Calculations on CaYCuAl [F-43m] with GGA-PBEsol yield an elastic constant C44 of 43.29 GPa, a Drude plasma energy (mean over directions) of 4.548 eV, a resistivity times mean free path, ρλ (mean over directions) of 12.35 10⁻¹⁶ Ω m², a Poisson's ratio (Hill average) of 0.291, a longitudinal speed of sound in a polycrystal of 4.782 km/s and a transverse speed of sound in a polycrystal of 2.598 km/s.

With r2SCAN + spin-orbit coupling, we obtain for hole carriers in SnNbF7 [P2_1/m] a Seebeck coefficient at 900 K (doping 1e+18 per cm³) of 816 μV/K, a Seebeck coefficient at 900 K (doping 1e+19 per cm³) of 618 μV/K, a Seebeck coefficient at 900 K (doping 1e+20 per cm³) of 419 μV/K and a Seebeck coefficient at 900 K (doping 1e+21 per cm³) of 217 μV/K.

Calculations on BaYF5 [P2_1/m] with HSE yield a calculated least direct gap of 8.87 eV and a calculated band gap with spin-orbit coupling of 8.83 eV.

Calculations on W5As4 [I4/m] with r²SCAN yield a shear modulus of 99.8 GPa, a Young's modulus of 253 GPa, a Poisson ratio of 0.27, a density of 13.3 g/cm³, a hydrostatic bulk modulus of 183 GPa and a universal anisotropy index of 0.58.

With r²SCAN, we obtain for SrCuSn3 [I4mm] a phonon-limited resistivity at 300 K of 19.8 μΩ cm.

With r2SCAN with HSE06 band edges, we obtain for antisite Ba on the Zr sublattice in Ruddlesden–Popper Ba3Zr2O7 (remark: further charges may be stable) a transition level above valence band (0/-2) of 1.58 eV and a transition level below conduction band (0/-2) of 3.11 eV.

With r2SCAN+rVV10, we obtain for AgCuTiTe3 [C2/m] a field gradient Vzz (Ti) of -3.22 ×10²¹ V/m², a field gradient's asymmetry (Ti) of 0.12, a quadrupole coupling size (Ti) of 19.2 MHz and a highest NQR line (Ti) of 4.11 MHz.

Calculations on Ca2Ge3O8 [C2/m] with SevenNet-0 (machine-learned potential) yield a lowest optical phonon at the zone centre (negative if imaginary) of 118.2 cm⁻¹.

With HISS, we obtain for CdIr2Sn2 [P-3m1] ((0001) in-plane biaxial strain of +1%) a lowest optical phonon at the zone centre (negative if imaginary) of 76.76 cm⁻¹.

Calculations on CaZrSb [P4/nmm] with r2SCAN+rVV10 yield a shear modulus of 39.2 GPa, a Young's modulus of 98.2 GPa, a Poisson ratio of 0.25, a density of 5.29 g/cm³, a hydrostatic bulk modulus of 66.2 GPa and a universal anisotropy index of 0.41.

With r²SCAN, we obtain for a (2 0 -1) slab of U2PdGa3 [Cm] a surface energy of 1.27 J/m2.

Calculations on Mg3Sn2O7 [Cmc2_1] with r²SCAN yield an electron mass (along a) of 0.33 m_e, an electron mass (along b) of 0.33 m_e and an electron mass (along c) of 0.35 m_e.

Calculations on Zr7Bi2 [P-62m] with r²SCAN yield a resistivity times mean free path along worst axis of 40.8 ×10⁻¹⁶ Ω m².

With r2SCAN + spin-orbit coupling, we obtain for Co2Ni5Pd2 [C2/m] an orbital moments (spins along b, Co) of 0.076 μB.

With GGA-PBEsol, we obtain for TbTa2Os2 [I4/mmm] a formation energy of -0.24 eV/atom.

Calculations on VWAl [P3m1] with r²SCAN (remark: metallic, and in good metals electrons carry most of the heat) yield an electronic thermal conductivity by Wiedemann Franz at 300 K of 53 W/(m K), a bulk over shear modulus of 2.11, a longitudinal sound speed of 5.85 km/s, a transverse sound speed of 3.16 km/s, a mean sound speed of 3.52 km/s, a Debye temperature of 428 K and a minimum lattice thermal conductivity of 1.1 W/(m K).